Calculated properties

When intermetallic SrLaRu₂Sn₂ in P4mm, no. 99 is calculated with PBEsol, the unit cell volume is 149.5 Å³, the number of atoms in the cell is 6 and the volume per atom is 24.91 Å³.
When Zr₄OsRu₃Fe₄Sn₄ in P4̄3m, no. 215 is calculated with PBEsol, the cell volume V (Z = 1) is 249.2 Å³.
We ran r2SCAN on Ag₂MgGeS₄ in Pc, no. 7 and found that its unit cell volume (Z = 2) is 358.7 Å³.
When BiSb₃S₆ in Pmn2₁, no. 31 is calculated with r2SCAN+rVV10, the conventional cell volume (20 atoms) is 494.8 Å³.
When Ga₅PAs₄ in R3m, no. 160 is calculated with GFN1-xTB (tight binding), the conventional cell volume (hexagonal axes) is 710.4 Å³ and the number of formula units Z is 3.
We ran LDA on CsCl₃ (cesium chloride) in R3̄m, no. 166 and found that its unit cell volume (hexagonal axes, Z = 3) is 524.2 Å³.
When CsCl-type HfRh is calculated with vdW-DF2, the unit cell volume (2 atoms) is 37.24 Å³ and the volume per atom is 18.62 Å³.
When intermetallic BaAl₄ in I4/mmm, no. 139 is calculated with r2SCAN, the unit cell volume is 236.0 Å³ and the number of atoms in the cell is 10.
We ran PET-OMat-S (machine-learned potential) on ZrCoAs (zirconium cobalt arsenide) in F4̄3m, no. 216 and found that its cell volume V (Z = 4) is 198.8 Å³.
We ran PBEsol on MnCo2Sn in Fm-3m and found that its cell volume is 206.0 Å³, its number of formula units Z is 4 and its volume per atom is 12.87 Å³.
We ran optB88-vdW on TaTi2Ge2Si4 in P2 and found that its unit-cell volume (9 atoms) is 137.4 Å³.
When LaBrCl2 in Pm is calculated with SevenNet-0 (machine-learned potential), the unit cell volume (8 atoms) is 231.7 Å³.
When W₂V₂S₃Se₅ in Pm, no. 6 is calculated with PBE+D3(BJ), the unit-cell volume is 222.0 Å³ and the number of formula units Z is 1.
We ran r2SCAN on intermetallic RhIr₂Sn₃ in Pmc2₁, no. 26 and found that its unit cell volume is 236.9 Å³ and its number of formula units Z is 2.
When MgCdCl₄ (magnesium cadmium chloride) in P2/m, no. 10 is calculated with r2SCAN+rVV10, the unit cell volume is 141.1 Å³, the number of formula units Z is 1 and the volume per atom is 23.51 Å³.
We ran PBEsol on intermetallic TiAg₆Al₅ in Cmmm, no. 65 and found that its unit cell volume (Z = 2) is 388.7 Å³.